Crystal, Space group, System, Functional, Result
ScGaAl₂N₄, Pm, at a pressure of 4 GPa, r2SCAN, volume 11.4 Å³/atom
ZrRh, Cmcm, -, r2SCAN, shear modulus 55.3 GPa; Young's modulus 150 GPa; Poisson ratio 0.36; density 8.92 g/cm³; hydrostatic bulk modulus 173 GPa; universal anisotropy index 0.66